[SevenNet-l3i5 (machine-learned potential)] 2H-SiC in P63mc: unit cell volume = 42.00 Å³, number of formula units Z = 2, volume per atom = 10.50 Å³
[DFT (LDA)] TaW in Cmmm: unit cell volume (4 atoms) = 64.80 Å³
[r2SCAN+rVV10] Li2InB2 in R-3m: unit cell volume (hexagonal axes) = 201.0 Å³, number of formula units Z = 3
[PET-MAD-S 1.6 (machine-learned potential)] Cu2ScAlSe4 in Fmm2: unit cell volume = 731.0 Å³, number of formula units Z = 4, volume per atom = 22.84 Å³
[DFT-r2SCAN] Nb6HgAl in P4/nmm: unit cell volume (16 atoms) = 290.2 Å³, volume per atom = 18.14 Å³
[r2SCAN+rVV10] Ni3PdSb3 in R-3m: unit cell volume (hexagonal axes) = 2848 Å³, number of atoms in the cell = 168
[PET-OMat-S (machine-learned potential)] zabuyelite (Li2CO3): unit cell volume (Z = 4) = 242.9 Å³
[DFT-HSE06] Ba2InSbSe5 in Cmc2_1: unit cell volume = 1090 Å³, number of atoms in the cell = 36